compound & symmetry & theory & result \\
\hline
MnTl2GeSe4 & I-42m & r2SCAN+rVV10 & hole eff. mass (ab plane) 0.56 m_0; c-axis hole effective mass 4.3 m_0 \\
Ba2HfS4 & P21/m & r2SCAN+rVV10 & m*h,b 0.62 m_0; hole eff. mass (3° from [10−1]) 3.8 m_0; hole eff. mass (10° from [101]) 5.8 m_0 \\
AgBSe2 & I-42d & r2SCAN & hole eff. mass (ab plane) 0.69 m_0; c-axis hole effective mass 0.90 m_0 \\
SrKRbCl4 & I4mm & r2SCAN+rVV10 & hole eff. mass (ab plane) 6.4 m_0; c-axis hole effective mass 4.2 m_0 \\
ordered NaLiSe0.5S0.5 & P4mm & r2SCAN & hole eff. mass (ab plane) 0.74 m_0; c-axis hole effective mass 4.4 m_0 \\
C3H5N5O6 & P-1 & r2SCAN+rVV10 & hole eff. mass (3° from [10−1]) 5.2 m_0; effective mass of holes at 10° to the b-axis 7.5 m_0; hole eff. mass (14° from [1−11]) 20 m_0 \\
Y3LuO6 & C2 & r2SCAN & effective mass of holes at 4° to the c-axis 4.2 m_0; m*h,b 4.5 m_0; hole eff. mass (4° from bc-plane normal) 11 m_0 \\
selenious anhydride (SeO2) & P4_12_12 & r2SCAN & hole eff. mass (ab plane) 3.7 m_0; c-axis hole effective mass 2.8 m_0 \\